First-principles data

AlZn<sub>2</sub>Cu [#59]; MACE-MPA-0 (machine-learned potential); unit cell volume (8 atoms): 111.2 Å³; volume per atom: 13.90 Å³
ordered Ge<sub>0.125</sub>Sn<sub>0.875</sub> [#215]; PET-OMAD-S (machine-learned potential); unit-cell volume: 265.5 Å³; number of atoms in the cell: 8
Ta5W4Ru [P4/mmm]; N12; volume of the unit cell: 163.6 Å³; number of atoms in the cell: 10
ZnRh<sub>2</sub>Si [#123]; AM05; volume of the conventional unit cell (4 atoms): 51.28 Å³